Computed values

## Al5Co2Ir2Ni (No. 2), P-1 configuration
MACE-MPA-0 (machine-learned potential) results
Hill-averaged shear modulus G_H: 93.79 GPa
modulus of elasticity (Hill average): 243.9 GPa
highest Γ-point phonon frequency of the simulation cell: 394.7 cm-1
ΔE relative to the Cm configuration: -0.835 meV per atom
Poisson's ratio (Voigt–Reuss–Hill average): 0.300
isotropic aggregate V_P: 6.000 km s⁻¹

## BaO3Sr2 (No. 164), oxygen vacancy defect, 2d (1/3, 2/3, z) with z = 0.82, growth limit where the defect's ΔH_f is lowest
r²SCAN with HSE06 band edges results
remark: further charges may be stable
formation energy E_f of the defect with charge +2 for a Fermi level at the top of the valence band: -5.21 eV
formation energy E_f of the defect with charge +1 for a Fermi level at the top of the valence band: -2.73 eV
formation energy E_f of the defect with charge 0 for a Fermi level at the top of the valence band: 1.31 eV

## Mn3VZr2 (No. 166)
DFT-r2SCAN results
minimum vanadium–manganese bond distance d_min: 2.55 Å
minimum zirconium–manganese bond distance d_min: 2.99 Å

## CdHg4S2Se4Zn (No. 8), +1.5% equibiaxial strain in (100)
DFT-r2SCAN results
volume per atom: 27.4 Å^3/atom